Simulation summary

According to r2SCAN, harmonic, at constant volume, rock-salt TiC has a constant-volume heat capacity at 298 K (r2SCAN, harmonic approximation) of 33.8 J/(mol K). Measurements on it find a heat capacity of 8.08 cal/(mol K) (298.15 K, low-temperature calorimetry).

At the r2SCAN+U+rVV10 level, InCrF4 (space group C2/m, #12) shows a vibrational entropy S_vib at T = 50 K of 23.4 J/(mol K), a vibrational entropy S_vib at T = 100 K of 58.2 J/(mol K), a vibrational entropy S_vib at T = 200 K of 117.6 J/(mol K), a vibrational entropy S_vib at T = 298 K of 164.4 J/(mol K), a vibrational entropy S_vib at T = 600 K of 259.2 J/(mol K) and a vibrational entropy S_vib at T = 1000 K of 333.0 J/(mol K).

According to r²SCAN, D03 TaW3 has a vibrational entropy S_vib at T = 50 K of 8.4 J/(mol K), a vibrational entropy S_vib at T = 100 K of 39.2 J/(mol K), a vibrational entropy S_vib at T = 200 K of 93.6 J/(mol K), a vibrational entropy S_vib at T = 298 K of 130.4 J/(mol K), a vibrational entropy S_vib at T = 600 K of 198.0 J/(mol K) and a vibrational entropy S_vib at T = 1000 K of 248.8 J/(mol K).

According to r²SCAN, MnPd2Cu3 (space group Fddd, #70) has a convex hull distance ΔE_hull of 55 meV per atom, a cohesive energy of 4.05 eV per atom, a N(EF) of 0.33 per eV per atom, a γ_band of 4.62 mJ/(mol K²) and a ρ of 9.58 g/cm3.

According to r²SCAN, B20-type MnGe has a vibrational entropy S_vib at T = 50 K of 5.6 J/(mol K), a vibrational entropy S_vib at T = 100 K of 21.0 J/(mol K), a vibrational entropy S_vib at T = 200 K of 47.8 J/(mol K), a vibrational entropy S_vib at T = 298 K of 66.0 J/(mol K), a vibrational entropy S_vib at T = 600 K of 99.8 J/(mol K) and a vibrational entropy S_vib at T = 1000 K of 125.0 J/(mol K).

At the r²SCAN level, YZrCu2 (space group P4/mmm, #123) shows a convex hull distance ΔE_hull of 53 meV per atom, a cohesive energy of 4.55 eV per atom, a N(EF) of 0.72 per eV per atom, a γ_band of 6.80 mJ/(mol K²) and a ρ of 6.71 g/cm3.

According to r²SCAN, Cm3CoAl3Ge2 (space group P-62m) has a convex hull distance ΔE_hull of 11 meV per atom, a cohesive energy of 4.49 eV per atom, a N(EF) of 0.33 per eV per atom, a γ_band of 0.94 ×10⁻⁴ k_B/K per atom, a ρ of 9.52 g/cm3 and a net magnetic moment of 21.86 μB per formula unit.

At the r2SCAN+rVV10, harmonic, at constant volume level, pyrite-type MgTe2 (element: Te) shows a constant-volume heat capacity at 298 K (r2SCAN, harmonic approximation) of 71.7 J/(mol K).